When Pb₂KCs₃F₉ [P3̄m1] is calculated with DFT (r2SCAN), the unit cell volume is 328.1 Å³ and the number of atoms in the cell is 15. We ran DFT (PBEsol) on MoSiC2 [P63mc] and found that its unit cell volume is 91.97 Å³ and its number of atoms in the cell is 8. When Zn₃AuPt₄ [I4/mmm] is calculated with DFT (r2SCAN), the unit cell volume (Z = 2) is 237.1 Å³ and the volume per atom is 14.82 Å³. When Ti₂Ta₂CN₃ [P3m1] is calculated with DFT (PBEsol), the unit cell volume (Z = 1) is 82.54 Å³ and the volume per atom is 10.32 Å³.